First-principles data

hexagonal praseodymium sesquioxide (P6_3/mmc, No. 194) | r2SCAN (remark: 4f moments left out) | net spin moment 0.00 Bohr magnetons per atom